DFT results

Crystal  Symmetry  Functional  Result  expt.
S  C222<sub>1</sub>, No. 20  r2SCAN+rVV10 shifted to the HSE06 gap  static refractive index n(0) 2.39; optical permittivity ε<sub>opt</sub> 5.70; n at 589 nm 2.58; static electronic birefringence 0.494; double refraction for 589 nm light 0.687; Abbe number V<sub>d</sub> 7.2  S (sulphur, Fddd): size of the birefringence 0.287 (at 589 nm, gamma minus alpha); S (α, orthorhombic, Fddd): refractive index 2.0377 (at 589 nm, orthorhombic)
KLiZrTe3  P21/m  r2SCAN+rVV10 shifted to the HSE06 gap  static refractive index n(0) 2.95; optical permittivity ε<sub>opt</sub> 8.70; n at 589 nm 3.54; static electronic birefringence 0.603; double refraction for 589 nm light 0.903; direct absorption onset at α = 1 μm⁻¹ 1.10 eV  -
YLu<sub>7</sub>O<sub>12</sub>  I2<sub>1</sub>2<sub>1</sub>2<sub>1</sub>, No. 24  r2SCAN shifted to the HSE06 gap  static refractive index n(0) 1.92; optical permittivity ε<sub>opt</sub> 3.70; n at 589 nm 1.95; static electronic birefringence 0.001; double refraction for 589 nm light 0.002; Abbe number V<sub>d</sub> 48  -
PdMn<sub>2</sub>KBr<sub>8</sub>  P-1, No. 2  r2SCAN+U+rVV10 shifted to the HSE06 gap  static refractive index n(0) 2.35; optical permittivity ε<sub>opt</sub> 5.52; n at 589 nm 2.16; static electronic birefringence 0.159; double refraction for 589 nm light 0.467; direct absorption onset at α = 1 μm⁻¹ 1.38 eV  -
Re<sub>2</sub>FeO<sub>8</sub>  C2/m, No. 12  r2SCAN+U+rVV10 shifted to the HSE06 gap  static refractive index n(0) 2.13; optical permittivity ε<sub>opt</sub> 4.54; n at 589 nm 2.28; static electronic birefringence 0.097; double refraction for 589 nm light 0.252; direct absorption onset at α = 1 μm⁻¹ 2.48 eV  -
CoCl<sub>2</sub>O<sub>8</sub>  R-3, No. 148  r2SCAN+rVV10 shifted to the HSE06 gap  static refractive index n(0) 1.63; optical permittivity ε<sub>opt</sub> 2.67; n at 589 nm 1.65; static electronic birefringence 0.009; double refraction for 589 nm light 0.009; Abbe number V<sub>d</sub> 73  refractive index 1.5 (at 589 nm)
CaCoAsO<sub>4</sub>F  C2/c, No. 15  r2SCAN+U shifted to the HSE06 gap  static refractive index n(0) 1.76; optical permittivity ε<sub>opt</sub> 3.09; n at 589 nm 1.78; static electronic birefringence 0.038; double refraction for 589 nm light 0.041; Abbe number V<sub>d</sub> 47  -
C<sub>13</sub>H<sub>12</sub>F<sub>2</sub>N<sub>2</sub>O<sub>4</sub>  Pc, No. 7  r2SCAN+rVV10 shifted to the HSE06 gap  static refractive index n(0) 1.74; optical permittivity ε<sub>opt</sub> 3.04; n at 589 nm 1.79; static electronic birefringence 0.360; double refraction for 589 nm light 0.398; Abbe number V<sub>d</sub> 24  -
Cl1 O9 Re1 S2  P$\bar{1}$, No. 2  r2SCAN+rVV10 shifted to the HSE06 gap  static refractive index n(0) 1.86; optical permittivity ε<sub>opt</sub> 3.46; n at 589 nm 1.91; static electronic birefringence 0.151; double refraction for 589 nm light 0.187; Abbe number V<sub>d</sub> 21  -
K2Hg3Ge2S8  Aea2  r2SCAN+rVV10 shifted to the HSE06 gap  static refractive index n(0) 2.30; optical permittivity ε<sub>opt</sub> 5.29; n at 589 nm 2.42; static electronic birefringence 0.241; double refraction for 589 nm light 0.270; direct absorption onset at α = 1 μm⁻¹ 3.25 eV  -
K2Hg(SO4)2  R-3m  r2SCAN shifted to the HSE06 gap  static refractive index n(0) 1.72; optical permittivity ε<sub>opt</sub> 2.95; n at 589 nm 1.74; static electronic birefringence 0.003; double refraction for 589 nm light 0.000; Abbe number V<sub>d</sub> 39  -
SrCa8As6  R-3  r2SCAN+rVV10 shifted to the HSE06 gap  static refractive index n(0) 2.65; optical permittivity ε<sub>opt</sub> 7.00; n at 589 nm 3.05; static electronic birefringence 0.059; double refraction for 589 nm light 0.120; direct absorption onset at α = 1 μm⁻¹ 2.60 eV  -
Rb2NaCrI6  C2/m  r2SCAN+U+rVV10 shifted to the HSE06 gap  static refractive index n(0) 2.04; optical permittivity ε<sub>opt</sub> 4.15; n at 589 nm 2.35; static electronic birefringence 0.068; double refraction for 589 nm light 0.223; direct absorption onset at α = 1 μm⁻¹ 2.21 eV  -
CdGa2Br2Cl2  C2/m  r2SCAN+rVV10 shifted to the HSE06 gap  static refractive index n(0) 2.16; optical permittivity ε<sub>opt</sub> 4.68; n at 589 nm 2.27; static electronic birefringence 0.082; double refraction for 589 nm light 0.106; Abbe number V<sub>d</sub> 14  -
At<sub>2</sub>Br  C2, No. 5  r2SCAN shifted to the HSE06 gap + spin-orbit coupling  static refractive index n(0) 3.16; optical permittivity ε<sub>opt</sub> 9.99; n at 589 nm 3.55; static electronic birefringence 1.792; double refraction for 589 nm light 2.382; direct absorption onset at α = 1 μm⁻¹ 1.19 eV  -
Pu<sub>2</sub>LiRbS<sub>4</sub>  Cmcm, No. 63  r2SCAN shifted to the HSE06 gap  static refractive index n(0) 2.37; optical permittivity ε<sub>opt</sub> 5.61; n at 589 nm 2.45  -